| Compound | Symmetry | System | Theory | Root-mean-square displacement of Sn along one axis at 298 K by r2SCAN with dispersion forces [Å] |
|---|---|---|---|---|
| Y3NiSn3 | Imm2 | element: Sn | r2SCAN+rVV10, harmonic | 0.0972 |